formula	symmetry	case	theory	magnetization M [μB/atom]	measured
Fe5Si3	P63/mcm	-1.2% biaxial strain in the (0001) plane	DFT (PBEsol)	0.85	unstrained Fe5Si3 (D8_8 (Mn5Si3 type), P63/mcm): saturation moment per atom 0.606 μB (0 K)
Sr2AgFeO5	Ima2	-	r2SCAN+U	0.00	-